Calculated properties

When tetragonal O25PTa9 (I-4) is calculated with r2SCAN meta-GGA, the unit cell volume (70 atoms) is 934.5 Å³.

When monoclinic Mn2NO (Cm) is calculated with r²SCAN+rVV10, the unit cell volume is 92.80 Å³ and the number of atoms in the cell is 8.

When hexagonal Co7Fe (P-6m2) is calculated with MEAM (force field), the unit cell volume is 89.45 Å³ and the number of formula units Z is 1.

We ran GGA-PBE on Fe3Ni2Co3Ga2 (P4mm) and found that its unit cell volume (Z = 1) is 118.0 Å³ and its volume per atom is 11.80 Å³.

We ran rMS-RPBEl on trigonal Ba2Ni2Pt (P-3m1) and found that its unit-cell volume (Z = 1) is 151.8 Å³.

When orthorhombic AlN7Sc6 (Immm) is calculated with r2SCAN meta-GGA, the unit cell volume is 307.2 Å³ and the number of atoms in the cell is 28.

We ran SevenNet-0 (machine-learned potential) on Cs2N3I (P4/mbm) and found that its unit cell volume (12 atoms) is 390.8 Å³.

When rhombohedral gadolinium orthoaluminate (GdAlO3) (R-3c) is calculated with rigid-ion Morse (force field), the volume of the conventional unit cell (hexagonal axes) is 322.2 Å³ and the number of atoms in the cell is 30.

We ran PET-MAD-S 1.6 (machine-learned potential) on CuRh (P-3m1) and found that its volume of the unit cell (4 atoms) is 51.66 Å³.

We ran SevenNet-l3i5 (machine-learned potential) on monoclinic CN2Ta3 (Cm) and found that its unit cell volume is 133.1 Å³ and its number of atoms in the cell is 12.

We ran r²SCAN+D3(BJ) on trigonal Ga5In3Se5Te3 (P3m1) and found that its unit cell volume (16 atoms) is 454.2 Å³ and its volume per atom is 28.39 Å³.

When monoclinic Bi2CaO4 (C2/m) is calculated with r²SCAN+U, the cell volume (Z = 4) is 490.8 Å³ and the volume per atom is 17.53 Å³.